Simulation summary

S2Se3Y4 (C2/m) / r2SCAN+rVV10 / elastic tensor component C11 90.2 GPa / elastic tensor component C12 49.0 GPa / elastic tensor component C13 33.4 GPa / elastic tensor component C22 123 GPa / elastic tensor component C23 25.5 GPa / elastic tensor component C33 131 GPa